DFT results

Calculations on chalcopyrite CuGaSe₂ (at 1 gigapascals) with PET-OMAD-S (machine-learned potential) yield a lowest Γ-point phonon frequency excluding acoustic modes (imaginary reported as negative) of 57.87 cm-1, a mean linear thermal expansivity at 300 K of 7.300 ×10⁻⁶ K⁻¹, a macroscopic Grüneisen parameter at 300 K of 0.851, a CP(T = 300 K) of 94.88 J/(mol K) and an entropy at 298.15 K of 146.40 J/(mol K). Measurements on CuGaSe2 (chalcopyrite, I-42d) at ambient pressure find a linear thermal expansion coefficient of 13 10⁻⁶/K (along a).

Calculations on W3Mo5 (Im-3m) with r2SCAN yield a lowest Γ-point phonon frequency excluding acoustic modes (imaginary reported as negative) of 125.8 cm-1, a mean linear thermal expansivity at 300 K of 4.696 ×10⁻⁶ K⁻¹, a macroscopic Grüneisen parameter at 300 K of 1.662, a CP(T = 300 K) of 189.92 J/(mol K) and an entropy at 298.15 K of 237.44 J/(mol K).

With r2SCAN, we obtain for HfGe3O8 (Cmmm) a lowest Γ-point phonon frequency excluding acoustic modes (imaginary reported as negative) of 90.41 cm-1, a mean linear thermal expansivity at 300 K of 4.098 ×10⁻⁶ K⁻¹, a macroscopic Grüneisen parameter at 300 K of 1.012, a CP(T = 300 K) of 213.5 J/(mol K) and an entropy at 298.15 K of 185.5 J/(mol K).

Calculations on Cu2GeTe3 (Imm2) with PBEsol yield a lowest Γ-point phonon frequency excluding acoustic modes (imaginary reported as negative) of 48.52 cm-1, a mean linear thermal expansivity at 300 K of 8.613 ×10⁻⁶ K⁻¹, a macroscopic Grüneisen parameter at 300 K of 0.981, a CP(T = 300 K) of 145.92 J/(mol K) and an entropy at 298.15 K of 247.86 J/(mol K). Experiment gives Cu2GeTe3 (phase not stated) a standard entropy of 236 J/(mol K) (298 K, EMF).

With r2SCAN, we obtain for BCoLaN (P4/nmm) a lowest Γ-point phonon frequency excluding acoustic modes (imaginary reported as negative) of 112.7 cm-1, a mean linear thermal expansivity at 300 K of 7.749 ×10⁻⁶ K⁻¹, a macroscopic Grüneisen parameter at 300 K of 1.554, a CP(T = 300 K) of 80.16 J/(mol K) and an entropy at 298.15 K of 85.48 J/(mol K).

With r2SCAN, we obtain for BaSeO3 (P21/m) a lowest Γ-point phonon frequency excluding acoustic modes (imaginary reported as negative) of 69.02 cm-1, a mean linear thermal expansivity at 300 K of 19.85 ×10⁻⁶ K⁻¹, a macroscopic Grüneisen parameter at 300 K of 1.529, a CP(T = 300 K) of 102.75 J/(mol K) and an entropy at 298.15 K of 136.00 J/(mol K). Experiment gives it a standard entropy of 145.6 J/(mol K) (single crystal, 298 K, derived from solubility and formation enthalpy).

With PBEsol, we obtain for CaMoS₄ (I4₁/a) a lowest Γ-point phonon frequency excluding acoustic modes (imaginary reported as negative) of 24.19 cm-1, a mean linear thermal expansivity at 300 K of 13.36 ×10⁻⁶ K⁻¹, a macroscopic Grüneisen parameter at 300 K of 1.042, a CP(T = 300 K) of 136.98 J/(mol K) and an entropy at 298.15 K of 203.64 J/(mol K).

With r2SCAN, we obtain for wurtzite MgTe a lowest Γ-point phonon frequency excluding acoustic modes (imaginary reported as negative) of 41.86 cm-1, a mean linear thermal expansivity at 300 K of 5.065 ×10⁻⁶ K⁻¹, a CTE perpendicular to c at 300 K of 5.792 ×10⁻⁶ K⁻¹, a macroscopic Grüneisen parameter at 300 K of 0.498, a CP(T = 300 K) of 47.02 J/(mol K) and an entropy at 298.15 K of 75.76 J/(mol K). Experimentally, it has a standard entropy of 74.5 J/(mol K) (hexagonal, 298 K).

Calculations on AsCd₂P₃Si₂ (C2) with PBEsol yield a lowest Γ-point phonon frequency excluding acoustic modes (imaginary reported as negative) of 56.96 cm-1, a mean linear thermal expansivity at 300 K of 4.621 ×10⁻⁶ K⁻¹, a macroscopic Grüneisen parameter at 300 K of 0.654, a CP(T = 300 K) of 174.08 J/(mol K) and an entropy at 298.15 K of 228.08 J/(mol K).

Calculations on SnSi3O8 (C2/m) with PBEsol yield a lowest Γ-point phonon frequency excluding acoustic modes (imaginary reported as negative) of 173.1 cm-1, a mean linear thermal expansivity at 300 K of 4.639 ×10⁻⁶ K⁻¹, a macroscopic Grüneisen parameter at 300 K of 1.223, a CP(T = 300 K) of 188.5 J/(mol K) and an entropy at 298.15 K of 133.2 J/(mol K).

Calculations on BaCaSi (Pnma) with PBEsol yield a lowest Γ-point phonon frequency excluding acoustic modes (imaginary reported as negative) of 50.25 cm-1, a mean linear thermal expansivity at 300 K of 14.82 ×10⁻⁶ K⁻¹, a macroscopic Grüneisen parameter at 300 K of 1.196, a CP(T = 300 K) of 72.90 J/(mol K) and an entropy at 298.15 K of 118.05 J/(mol K).

With PET-OMAD-S (machine-learned potential), we obtain for Ta3Mo5 (Im-3m) a lowest Γ-point phonon frequency excluding acoustic modes (imaginary reported as negative) of 138.3 cm-1, a mean linear thermal expansivity at 300 K of 6.081 ×10⁻⁶ K⁻¹, a macroscopic Grüneisen parameter at 300 K of 1.726, a CP(T = 300 K) of 189.60 J/(mol K) and an entropy at 298.15 K of 252.72 J/(mol K).